| Formula | Symmetry | Case | Theory | Remark | Solution enthalpy at the solid solubility limit [eV] | Volume difference relative to the pure host [Å³ per solute atom] |
|---|---|---|---|---|---|---|
| monoclinic S₆Sc₅ | C2/m | single rhodium impurity atom | r²SCAN | it replaces S | 1.38 | -3.0 |
| NiSi2 | Fm-3m | dilute Co solute | r²SCAN | it replaces Ni | -0.15 | -3.6 |